compound; symmetry; method; result
N3 V1 Zr2; Immm; MACE-MPA-0 (machine-learned potential); "conventional cell volume 135.4 Å³; number of atoms in the cell 12"
Co1 Ir1 Ta1; Pmm2; DFT (r2SCAN); "cell volume (Z = 4) 168.1 Å³; volume per atom 14.00 Å³"
Bi1 Cl6 Li1; P312; hybrid DFT (HSE06); "unit cell volume 210.3 Å³; number of atoms in the cell 8"
As2 Ba1 Cr1 Cu1; I4̄m2; SevenNet-l3i5 (machine-learned potential); "conventional cell volume 220.9 Å³; number of atoms in the cell 10"
Sc2FeC2; C2/m; DFT (r2SCAN); "cell volume (20 atoms) 267.2 Å³; volume per atom 13.36 Å³"
Ga1 La2 Te1; P4/mmm; HISS; "unit-cell volume (4 atoms) 131.0 Å³; volume per atom 32.75 Å³"
CrB-type YSi; -; PET-OMat-S (machine-learned potential); "volume of the conventional unit cell 173.6 Å³; number of atoms in the cell 8"
GeSi5C6; P3m1; DFT (PBE); "unit cell volume 129.3 Å³; number of atoms in the cell 12; volume per atom 10.77 Å³"
C3 Ti2 W2; R3m; DFT (PBEsol); "unit cell volume (hexagonal axes) 233.1 Å³; number of atoms in the cell 21; volume per atom 11.10 Å³"
Ba1 Ir2 O6; P3̄1m; hybrid DFT (HSE06); unit cell volume (9 atoms) 135.6 Å³
Ag1 Rb2 S4 Ta1; Fddd; PET-MAD-S 1.6 (machine-learned potential); "unit cell volume 1926 Å³; number of formula units Z 8; volume per atom 30.09 Å³"
S2 Ti1; C2/m; r2SCAN+rVV10; "cell volume (42 atoms) 1002 Å³; volume per atom 23.86 Å³"